r²SCAN run on diamond cubic silicon [Fd-3m, cubic], substitutional indium atom neighboring a substitutional sulfur atom finished: (0/+1) thermodynamic transition level above the valence band edge = 0.62 eV
HSE06 run on B2CaLi4O6 [Pnnm, orthorhombic], calcium-site lanthanum (remark: further charges may be stable) finished: (−1/+1) thermodynamic transition level above the valence band edge = 5.77 eV, (−1/+1) thermodynamic transition level below the conduction band edge = 0.91 eV
HSE06 run on GeHf3O8 [I-42m, tetragonal], germanium interstitial finished: (+2/+4) thermodynamic transition level above the valence band edge = 3.24 eV, (+2/+4) thermodynamic transition level below the conduction band edge = 3.15 eV, (0/+2) thermodynamic transition level above the valence band edge = 3.74 eV, (0/+2) thermodynamic transition level below the conduction band edge = 2.64 eV, (−2/0) thermodynamic transition level above the valence band edge = 4.42 eV, (−2/0) thermodynamic transition level below the conduction band edge = 1.96 eV
HSE06 run on cubic diamond (carbon), substitutional magnesium atom neighboring a substitutional tin atom finished: (−2/−1) thermodynamic transition level above the valence band edge = 5.17 eV, (−2/−1) thermodynamic transition level below the conduction band edge = 0.13 eV
HSE06 run on BaS4SnZn [Fdd2, orthorhombic], tin-site antimony, site 16b at 0.11 0.38 0.75 finished: (0/+1) thermodynamic transition level above the valence band edge = 2.02 eV, (0/+1) thermodynamic transition level below the conduction band edge = 1.39 eV, (−1/0) thermodynamic transition level above the valence band edge = 2.20 eV, (−1/0) thermodynamic transition level below the conduction band edge = 1.22 eV
HSE06 run on CdS4Zn3 [P-43m, cubic], zinc vacancy finished: (0/+2) thermodynamic transition level above the valence band edge = 0.65 eV, (0/+2) thermodynamic transition level below the conduction band edge = 2.29 eV, (−2/0) thermodynamic transition level above the valence band edge = 1.03 eV, (−2/0) thermodynamic transition level below the conduction band edge = 1.90 eV
r²SCAN with HSE06 band edges run on Ho3S6Tb [P2_1/m, monoclinic], terbium interstitial (remark: further charges may be stable; 4f levels left out) finished: (+2/+3) thermodynamic transition level above the valence band edge = 1.55 eV, (+2/+3) thermodynamic transition level below the conduction band edge = 0.34 eV, (+1/+2) thermodynamic transition level above the valence band edge = 1.73 eV, (+1/+2) thermodynamic transition level below the conduction band edge = 0.16 eV, (0/+1) thermodynamic transition level above the valence band edge = 1.86 eV, (0/+1) thermodynamic transition level below the conduction band edge = 0.04 eV
HSE06 run on 4H-SiC [P63mc], Si on C's site next to interstitial N (remark: Si_C–N_i can rearrange into a lower defect) finished: (−1/+1) thermodynamic transition level above the valence band edge = 2.30 eV, (−1/+1) thermodynamic transition level below the conduction band edge = 0.84 eV
HSE06 run on glassy Y0.4O0.6, interstitial hydrogen, mean over sites (remark: this method failed its lab check; a learned potential made the glass) finished: (0/+1) thermodynamic transition level above the valence band edge = 4.72 eV, (0/+1) thermodynamic transition level below the conduction band edge = 0.47 eV, (−1/0) thermodynamic transition level above the valence band edge = 2.22 eV, (−1/0) thermodynamic transition level below the conduction band edge = 2.98 eV, (−1/+1) thermodynamic transition level above the valence band edge = 3.47 eV, (−1/+1) thermodynamic transition level below the conduction band edge = 1.72 eV
HSE06 run on Ba4O10PtTi2 [Cmce, orthorhombic], interstitial hydrogen (remark: further charges may be stable) finished: (−1/+1) thermodynamic transition level above the valence band edge = 2.79 eV, (−1/+1) thermodynamic transition level below the conduction band edge = 0.92 eV
r²SCAN with HSE06 band edges run on hexagonal zinc selenide, zinc interstitial (remark: further charges may be stable) finished: (+1/+2) thermodynamic transition level above the valence band edge = 1.39 eV, (+1/+2) thermodynamic transition level below the conduction band edge = 1.07 eV, (0/+1) thermodynamic transition level above the valence band edge = 1.77 eV, (0/+1) thermodynamic transition level below the conduction band edge = 0.69 eV
HSE06 run on monoclinic ZrO2 [P21/c], Mg on Zr's site next to Ta on Zr's site finished: (−2/−1) thermodynamic transition level above the valence band edge = 4.96 eV, (−2/−1) thermodynamic transition level below the conduction band edge = 0.24 eV